Calculated properties

Ba7Al(BO3)6 (R-3, no. 148) by r²SCAN => net magnetic moment μ 0.03 μ_B/atom
Ti5Co4Pt (P4/mmm, no. 123) by r²SCAN => net magnetic moment μ 0.00 μ_B/atom
Na2TlMnI6 (R3, no. 146) by r²SCAN+U+rVV10 => net magnetic moment μ 0.40 μ_B/atom
TlMn(SeO4)2 (C2/m, no. 12) by r²SCAN => net magnetic moment μ 0.00 μ_B/atom
Fe4Pd4Ni (I4/mmm, no. 139) by HSEsol (remark: doubtful: the run may have ended in a false, metastable or unconverged electronic or spin state) => net magnetic moment μ 1.68 μ_B/atom
K2BeSe2 (Ibam) by r²SCAN => net magnetic moment μ 0.00 μ_B/atom
TbHTe (P-6m2) by r²SCAN (remark: 4f moments left out) => net magnetic moment μ 0.00 μ_B/atom
CaCu5-type LaNi5 by LDA => net magnetic moment μ 0.00 μ_B/atom